DFT results

rutile GeO2 [P42/mnm], vacancy of Ge next to interstitial H by PBE0 (remark: v_Ge–H_i can rearrange into a lower defect; v_Ge(-4) may not be converged; v_Ge can rearrange into a lower defect) → association energy (V_Ge (q = -4) + Hᵢ (q = +1) → (V_Ge-Hᵢ) (q = -3), > 0 is attractive) 3.46 eV
LaNb7O12 [P21/c] by r2SCAN → electric field gradient Vzz at La -9.52 ×10²¹ V/m², (Vxx − Vyy)/Vzz at the La site 0.15, modulus of the lanthanum nuclear quadrupole coupling e²Qq/h 47.4 MHz, highest ν_NQR(La) 10.1 MHz
LiNiAcF6 [P312] by r2SCAN+U → magnitude of the spin contribution to the nickel magnetic moment in the presence of SOC 1.75 μB, net spin magnetic moment including spin–orbit interaction 2.00 μB per formula unit
Y₆SnGe₂S₃ [C2/m, no. 12] by r2SCAN → rigidity modulus 42.1 GPa, Young's modulus of elasticity 105 GPa, ν 0.25, ρ 5.08 g/cm³, bulk modulus of elasticity 71.0 GPa, universal anisotropy index (5G_V/GR + KV/KR − 6) 0.84
intermetallic LiHfPdAl [F-43m, no. 216] by vdW-DF-cx → min. optical phonon freq. at Γ (imag. as negative) 165.7 cm-1
LaEuGe2O7 [C2] by r2SCAN shifted to the HSE06 gap → refractive index extrapolated to infinite wavelength 1.74, ion-clamped dielectric constant 3.02, optical constant n at 589 nm 1.76, long-wavelength Δn 0.048, birefringence Δn at 589 nm 0.050, Abbe value 44
Lu2SiO5 [P21/c], C on O's site, site 4e at 0.29 0.06 0.3 by HSE06 → (+3/+4) thermodynamic transition level above the valence band edge 1.43 eV, (+3/+4) thermodynamic transition level below the conduction band edge 4.92 eV, (+2/+3) thermodynamic transition level above the valence band edge 2.08 eV, (+2/+3) thermodynamic transition level below the conduction band edge 4.27 eV, (-2/-1) thermodynamic transition level above the valence band edge 4.26 eV, (-2/-1) thermodynamic transition level below the conduction band edge 2.09 eV
ThNF [R-3m, no. 166], for T = 600 K by r2SCAN → phonon thermal conductivity along the a axis 5.0 W/m·K, κL along b 5.0 W/m·K, κL along c 2.4 W/m·K
Tl₂C₂O₄ [P2₁/c, no. 14] by r2SCAN → incompressibility 18 GPa
CsICl₂ [R-3m, no. 166], free carriers (electrons) by r2SCAN + spin-orbit coupling → thermopower S with 1e+18 carriers/cm³ at 900 K -803 μV/K, thermopower S with 1e+19 carriers/cm³ at 900 K -605 μV/K, thermopower S with 1e+20 carriers/cm³ at 900 K -406 μV/K, thermopower S with 1e+21 carriers/cm³ at 900 K -208 μV/K
indium gallium germanide InGa₂Ge [R-3m, no. 166] by PBEsol (remark: without LO-TO splitting) → highest-frequency Γ mode without LO–TO splitting 142 cm-1
intermetallic Pt₃Ga₂Sn [P2₁/m, no. 11] by r2SCAN → Im ε_inter at ħω = 3 eV 12, Im ε_inter at ħω = 5 eV 8.2
strontium magnesium antimonide SrMg₂Sb₂ [P-3m1, no. 164], O-on-Sb substitution by r2SCAN+rVV10 with HSE06 band edges → zero-phonon line for hole capture in charge state 0 0.92 eV, structural relaxation energy after a defect of charge 0 captures a hole 0.32 eV, average phonon energy for hole capture in charge state 0 32 meV, S (Huang–Rhys, lower bound) for h⁺ capture at q = 0 10.0, classical barrier height Eb for nonradiative h⁺ capture at q = 0 0.28 eV, emission maximum assuming radiative hole capture by a center of charge 0 0.60 eV
KTl2CeBr6 [P21/c] by r2SCAN+U → formation energy relative to the convex hull 22 meV per atom, ρ 4.73 g/cm³
intermetallic Zr₂Pd₃Cd [P4mm, no. 99] by r2SCAN → rigidity modulus 48 GPa, Young's modulus of elasticity 130 GPa
Sr7GeN6 [Pbcn], Cr on Ge's site by r2SCAN with HSE06 band edges (remark: further charges may be stable) → photoluminescence linewidth at 300 K for recombination of a valence-band hole with the defect in charge state +1 0.41 eV
intermetallic Sr₂PtCu₃Ga₄ [P-4m2, no. 115] by r2SCAN → elastic constant C11 115 GPa, elastic constant C12 33.4 GPa, elastic constant C13 68.2 GPa, elastic constant C33 100 GPa, elastic constant C44 38.0 GPa, elastic constant C66 23.5 GPa
cesium sodium thallium chloride Cs₂NaTl₃Cl₆ [C2/m, no. 12] by r2SCAN+rVV10 → me* 0.56 m_0
intermetallic Ti₅Fe₄Pt [P4/mmm, no. 123] by r2SCAN → Curie temp. 1070 K, TMF 1350 K, ΘCW 1300 K
C₂₆H₁₆O₂ [P2₁/c, no. 14], (010)-plane biaxial strain: +3%, cell clamped out of plane by B1WC → calculated Eg^dir 2.769 eV
BaB₅O₇F₃ [Cmc2₁, no. 36] by r2SCAN shifted to the HSE06 gap → refractive index for 589 nm light polarised parallel to the a-axis 1.55, refractive index nb at 589 nm 1.49, n (E ∥ c, λ = 589 nm) 1.54
cesium uranium tantalum oxide CsUTaO₆ [Imma, no. 74] by r2SCAN shifted to the HSE06 gap + spin-orbit coupling → photon energy hν at the 1 per micron onset of direct absorption 3.46 eV, calculated blueshift of the absorption onset from the bandgap 0.20 eV, photon energy hν at the 10 per micron onset of direct absorption 4.38 eV, optical absorption coefficient for vertical transitions at a wavelength of 589 nm 0.00 per μm, theoretical maximum power conversion efficiency of a 0.5 μm thick solar cell from direct absorption 1.3 %
gallium tin selenide GaSnSe₂ [I4/mcm, no. 140] by r2SCAN+rVV10 → electric field gradient Vzz at Ga -1.58 ×10²¹ V/m², (Vxx − Vyy)/Vzz at the Ga site 0.00, modulus of the gallium nuclear quadrupole coupling e²Qq/h 6.52 MHz, highest ν_NQR(Ga) 3.26 MHz, electric field gradient Vzz at Sn -33.9 ×10²¹ V/m², (Vxx − Vyy)/Vzz at the Sn site 0.00
Ba₃InS₄Cl [I4/mcm, no. 140], for T = 300 K by r2SCAN+rVV10 → wavenumber below which modes carry 50% of the heat in a polycrystal with 100 nm grains 42 cm-1, wavenumber below which modes carry 90% of the heat in a polycrystal with 100 nm grains 150 cm-1
RbOH·H2O [P21/c] by r2SCAN shifted to the HSE06 gap → refractive index extrapolated to infinite wavelength 1.51, ion-clamped dielectric constant 2.29, optical constant n at 589 nm 1.52, long-wavelength Δn 0.030, birefringence Δn at 589 nm 0.032, Abbe value 70
rubidium potassium manganese fluoride RbK₂Mn₂F₇ [I4/mmm, no. 139] by r2SCAN+U → rigidity modulus 25.3 GPa, Young's modulus of elasticity 65.8 GPa, ν 0.30, ρ 3.52 g/cm³, bulk modulus of elasticity 55.3 GPa, universal anisotropy index (5G_V/GR + KV/KR − 6) 0.32
NiCo3(PO4)4 [Pm] by r2SCAN+U → average volume per atom 10.9 Å³ per atom
manganese hafnium tin oxide Mn₂HfSnO₆ [R3, no. 146] by r2SCAN+U → me* 0.37 m_0
TeSe₂ [C2, no. 5], for T = 600 K by r2SCAN+rVV10 → cubic anharmonic force as a percentage of the harmonic force at classical thermal displacements 28, percentage contribution of four-phonon processes to the scattering of heat-carrying phonons 15, off-diagonal contribution to lattice thermal conductivity in percent 7
Cs₄GeSiS₆ [Cm, no. 8] by r2SCAN+rVV10 → hole eff. mass (3° from a) 4.6 m_0, b-axis hole effective mass 7.7 m_0, hole effective mass at 3 degrees from the direction perpendicular to the ab plane 15 m_0
uranium silicide U₃Si [I4/mcm, no. 140] by BEEF-vdW → spin moment at the U site 0.00 μB
intermetallic Pt₁₀CuNi [Imm2, no. 44] by PET-OMat-S (machine-learned potential) → formation energy 0.01 eV/atom